Computed values

Pd2Cu2Sn (110) surface in C2/m, 10.1 Å film by mBEEF => electron work function 4.42 eV
Mg4IrCu2 (0001) surface in R-3m, 14.1 Å film by LDA => electron work function 3.54 eV
Mn3Co4Si (101) surface in I4/mmm, top layer a half layer of Mn, then Co, Mn, Co and Si by r2SCAN => electron work function 4.10 eV
Sr3NBi (11-20) surface in P6_3/mmc, 14.5 Å film by r2SCAN => electron work function 2.42 eV
Ba3Sc2TaO9 in P-3m1, (0001) surface, ending in Sc over BaO3 by r2SCAN => electron work function 1.51 eV
rock-salt ScBi in Fm-3m, (100) surface by PBEsol => electron work function 4.19 eV
BaRh2In5 (011) surface in Immm, top layer In, then Rh by r2SCAN => electron work function 3.89 eV
Sc5Sb4Te in Immm, (011) surface, ending in half a plane of Te over Sc by r2SCAN+rVV10 => electron work function 3.97 eV
Pr3Lu3CrSbTe in Pnnm, (130) surface by r2SCAN => electron work function 3.29 eV
Ba2Bi (100) surface in I4/mmm, 5.2 Å film by r2SCAN => electron work function 2.03 eV
Fe2Si (11-20) surface in P-3m1, 3.9 Å film by PBEsol+SOC => electron work function 4.80 eV
LaRhAl6 (001) surface in P4/mmm, top layer La, then Al by r2SCAN => electron work function 2.58 eV